3R-MoTe2 (R3m); r2SCAN+rVV10 and r2SCAN; mean energy of the longitudinal polar phonons 31 meV
Ca2SrAs2 (P-3m1); r2SCAN+rVV10 and r2SCAN; mean energy of the longitudinal polar phonons 25 meV
ZnKSb (P6_3/mmc); r2SCAN+rVV10 and r2SCAN; mean energy of the longitudinal polar phonons 20 meV
orthorhombic zinc germanium nitride; r2SCAN; mean energy of the longitudinal polar phonons 84 meV